Computed values

According to HISS, hexagonal iron germanide has a cell volume V (Z = 3) of 94.89 Å³. According to PBE, Cs₂ThBr₆ (No. 225) has a cell volume V (36 atoms) of 1554 Å³.